* RbLaO<sub>2</sub> (rubidium lanthanum oxide) in R-3m, no. 166: DFT (PBEsol) lowest optical phonon at the zone centre (negative if imaginary) 62.14 cm⁻¹, mean linear thermal expansion coefficient at 300 K 13.58 10⁻⁶/K, thermal expansion coefficient across the c axis at 300 K 9.952 10⁻⁶/K, thermal expansion coefficient along the c axis at 300 K 20.83 10⁻⁶/K, mean Grüneisen parameter at 300 K 1.451, heat capacity at constant pressure at 300 K 92.32 J/(mol K)
* NiMgAs (nickel magnesium arsenide) in F-43m, no. 216, cell parameters taken from NiZnAs: PBEsol+DMFT electronic heat capacity coefficient γ 4.068 mJ/(mol K²)